Calculated properties

Crystal  Space group  Functional  Computed E_g (incl. any SOC shift) − STH level depth [eV]
F6Ge2O2W  Pc  derived from HSE06, and from the study of self-trapping (r2SCAN+rVV10, with the carrier's self-interaction removed), with any spin-orbit correction  1.13